First-principles data

Within r2SCAN meta-GGA, TlSbTeSe in R3m is found to have a cell volume V (hexagonal axes, Z = 3) of 380.4 Å³.

Ba2AgAu3Ge4 in P-4m2 was studied in r2SCAN meta-GGA, where its cell volume V equals 227.9 Å³, its number of atoms in the cell equals 10 and its volume per atom equals 22.79 Å³.

Within r2SCAN+D3(BJ), magnesium phosphide (Mg3P2) in Pn-3m is found to have a cell volume of 211.3 Å³, a number of formula units Z of 2 and a volume per atom of 21.13 Å³.

Po2O3(CO3) in Cmc2_1 was studied in r2SCAN+rVV10, where its unit cell volume equals 501.1 Å³ and its number of atoms in the cell equals 36.

NaLi2Rh3O6 in C2/m was studied in PET-OMAD-S (machine-learned potential), where its conventional cell volume equals 236.7 Å³ and its number of formula units Z equals 2.

MoPdPt in Cmmm was studied in EAM (force field), where its cell volume equals 184.7 Å³ and its number of formula units Z equals 4.

Within r2SCAN meta-GGA, HfTa2MoC4 in R-3m is found to have a unit cell volume (hexagonal axes) of 269.3 Å³ and a number of formula units Z of 3.

Pt2Se2ClF3 in P1 was studied in rVV10, where its cell volume equals 149.9 Å³, its number of formula units Z equals 1 and its volume per atom equals 18.74 Å³.

Within DFT (PBEsol), zinc-blende mercury selenide is found to have a unit cell volume (8 atoms) of 230.7 Å³ and a volume per atom of 28.83 Å³.

Within DFT (PBEsol), Na2CoF6 in Fm-3m (remark: doubtful) is found to have a cell volume of 428.7 Å³ and a number of formula units Z of 4.

Y4Zr2As5P in Cm was studied in MACE-MPA-0 (machine-learned potential), where its unit cell volume equals 544.8 Å³ and its number of formula units Z equals 2.

Pt2SnSb in P-6m2 was studied in DFT (PBEsol), where its cell volume V equals 81.04 Å³ and its number of formula units Z equals 1.

Within r2SCAN meta-GGA, Mn7Ni2Al7 in Pmm2 is found to have a volume of the unit cell of 213.6 Å³, a number of formula units Z of 1 and a volume per atom of 13.35 Å³.

TiMo2Al in Fm-3m was studied in DFT-LDA, where its unit cell volume (Z = 4) equals 236.3 Å³.

Ce5Sb4As in I4/mmm was studied in r2SCAN+rVV10, where its cell volume V (20 atoms) equals 649.0 Å³.

CsBe2PH2 in Cmcm was studied in r2SCAN meta-GGA, where its unit cell volume equals 427.0 Å³ and its number of formula units Z equals 4.

Within rev-vdW-DF2, Ga3SbTe6 in R3m is found to have a unit cell volume (hexagonal axes, Z = 3) of 845.9 Å³.

Within MACE-MPA-0 (machine-learned potential), Y3Al3In2N8 in P2/m is found to have a volume of the conventional unit cell (Z = 1) of 198.6 Å³ and a volume per atom of 12.42 Å³.

MnCoSiO4 in Pnma was studied in PBE+U, where its cell volume V equals 317.8 Å³, its number of formula units Z equals 4 and its volume per atom equals 11.35 Å³.

Be3SiB2 in Ia-3 was studied in r2SCAN meta-GGA, where its conventional cell volume equals 819.8 Å³, its number of atoms in the cell equals 96 and its volume per atom equals 8.540 Å³.

Within r2SCAN meta-GGA, W5Mn2B6 in Amm2 is found to have a conventional cell volume of 268.6 Å³ and a number of formula units Z of 2.

Within r2SCAN meta-GGA, Hf3VCo4Si4 in Pm is found to have a unit cell volume of 163.0 Å³, a number of atoms in the cell of 12 and a volume per atom of 13.58 Å³.

Within DFT (PBEsol), Mo2Ga3 in P4/m is found to have a cell volume (10 atoms) of 149.4 Å³.

VOTe in Pmn2_1 was studied in DFT (PBEsol), where its cell volume equals 111.8 Å³ and its number of formula units Z equals 2.

Within DFT (PBE), Si3C2Ge in P3m1 is found to have a cell volume of 158.6 Å³ and a number of formula units Z of 2.

Within LAK, AlV4S8 in F-43m is found to have a unit cell volume (Z = 4) of 981.2 Å³.

Li2Al2TeO7 in R32 was studied in r2SCAN+rVV10, where its cell volume V (hexagonal axes, 36 atoms) equals 454.0 Å³.

Li4NCl in R-3m was studied in DFT (PBEsol), where its unit cell volume (hexagonal axes, Z = 3) equals 221.7 Å³.

crednerite CuMnO2 was studied in AM05, where its unit cell volume (Z = 2) equals 90.00 Å³.

cadmium telluromolybdate (CdMoTeO6) in P-42_1m was studied in r2SCAN+D4, where its unit cell volume equals 252.0 Å³ and its number of formula units Z equals 2.

ZrTiTe4Br4 in C2 was studied in r2SCAN+rVV10, where its unit cell volume equals 599.8 Å³, its number of formula units Z equals 2 and its volume per atom equals 29.99 Å³.

Within r2SCAN+rVV10, ZnScInSe4 in P2_1/m is found to have a conventional cell volume (Z = 2) of 361.5 Å³ and a volume per atom of 25.82 Å³.